DFT results

crystal  symmetry  functional  computed spin-resolved band gap (one channel) [eV]
FeMn2CaSr3O10  I4mm  HSE06 hybrid DFT  1.91